compound & symmetry & case & method & result \\
\hline
CsCePdCl6 & No. 5 & - & HSE06 & sizes of the largest moments within atomic spheres (Ce) 0.98 μB \\
LuScTa2O8 & No. 5 & cell parameters taken from YLuTa2O8 & HSE06 & theoretical smallest direct gap 5.601 eV \\
LaFeGe3 & I4mm & (100) surface & r²SCAN & work function 3.74 eV \\
AgCuGaF6 & No. 15 & - & r²SCAN & elastic constant (C11) 95.3 GPa; elastic constant (C12) 59.8 GPa; elastic constant (C13) 34.6 GPa; elastic constant (C22) 115 GPa; elastic constant (C23) 40.6 GPa; elastic constant (C33) 47.0 GPa \\
CaCu2 & No. 191 & - & r²SCAN & plasma frequency 6.11 eV; rms Fermi velocity 8.54 ×10⁵ m/s; resistivity times mean free path 11.6 ×10⁻¹⁶ Ω m²; lowest plasma frequency 5.00 eV; highest plasma frequency 6.59 eV; resistivity times mean free path along best axis 10.1 ×10⁻¹⁶ Ω m² \\
PbHfS3 & Pnma & - & a fit to the RPA's screening (on r2SCAN's bands) & inverse range of the screening 1.29 Å⁻¹ \\
NaLi2N9 & No. 12 & - & r²SCAN & volume 11.8 Å³ per atom \\
KNdS2 & No. 166 & Pm_Nd & r2SCAN+rVV10 with HSE06 band edges & unpaired electrons outside 4f shells (charge +1) 1; unpaired electrons outside 4f shells (charge 0) 0.00 \\
Sr6Ga2RuO12 & No. 12 & - & r2SCAN shifted to the HSE06 gap & refractive index at long wavelengths 2.55; electronic permittivity 6.50; refractive index at 589 nm 2.30; birefringence at long wavelengths 0.743; birefringence at 589 nm 0.751; onset of direct absorption at 1 per μm 0.91 eV \\
Fe2CuGa & No. 123 & - & r²SCAN & unscreened plasma energy of free electrons 6.06 eV; least unscreened plasma energy over polarisations 5.86 eV; lowest plasmon 17.05 eV; plasmonic quality −ε1/ε2 at 633 nm 0.25; sunlight absorbed by an opaque piece 37 %; daylight through a 10 nm film 26 % \\
Y8IrIn3 & No. 186 & - & r²SCAN & shear modulus 31.9 GPa; Young's modulus 80.6 GPa; Poisson ratio 0.26; density 6.19 g/cm³; hydrostatic bulk modulus 55.2 GPa; universal anisotropy index 0.34 \\
Heusler Co2TiSi & - & - & r²SCAN & volume 11.6 Å³ per atom \\
C16H24Cl6N2Pt & No. 2 & - & r2SCAN+rVV10 & formation energy -0.28 eV per atom \\
PbFCl-type CaHCl & - & hole-type charge carriers & HSE06+SOC & Seebeck coefficient at 600 K (doping 1e+18 per cm³) 770 μV/K; Seebeck coefficient at 600 K (doping 1e+19 per cm³) 572 μV/K; Seebeck coefficient at 600 K (doping 1e+20 per cm³) 373 μV/K; Seebeck coefficient at 600 K (doping 1e+21 per cm³) 170 μV/K \\
PbCd2SeTe2 & No. 8 & - & HSE06 & theoretical smallest direct gap 2.171 eV \\
Sr3Te2Se & No. 71 & - & r2SCAN+rVV10 & mean on site force constant (Sr) 67 N/m; mean on site force constant (Te) 74 N/m; mean on site force constant (Se) 60 N/m \\
Ga2CrTe4 & P-3m1 & - & r2SCAN+rVV10 & states at Fermi level with spin-orbit coupling 0.37 per eV per atom \\
MgRhSn & No. 216 & - & r²SCAN & permittivity at 633 nm (ε1) -8.0; permittivity at 633 nm (ε2) 9.8 \\
C12H12AgN3O3S & P-1 & - & r2SCAN+SOC & valence spin splitting 0.00 meV; valence spin splitting coefficient α 0.00 eV Å; conduction spin splitting 0.00 meV; conduction spin splitting coefficient α 0.00 eV Å \\
C7H12N6 & No. 2 & - & r2SCAN+rVV10 & mean Bader charge (C) 0.48 e; mean Bader charge (H) 0.21 e; mean Bader charge (N) -0.98 e \\
Ag3IrF7 & Cm & - & r²SCAN & electron mass (at 2° from the normal to the ab plane) 8.4 m_e; electron mass (along b) 12 m_e; electron mass (at 2° from a) 19 m_e \\
WRe3C2 & No. 194 & - & r²SCAN & density 18.10 g/cm³; cohesive energy 7.70 eV/atom; states at Fermi level 0.307 per eV per atom \\
AuCl & No. 141 & hole-type charge carriers & r2SCAN+SOC & highest power factor over relaxation time (300 K) 4.1 ×10¹⁰ W/(m K² s); highest power factor over relaxation time (600 K) 11 ×10¹⁰ W/(m K² s); highest power factor over relaxation time (900 K) 20 ×10¹⁰ W/(m K² s) \\
Sc2MgHf2 & P-3m1 & - & r²SCAN & permittivity at 633 nm (ε1) -0.96; permittivity at 633 nm (ε2) 21 \\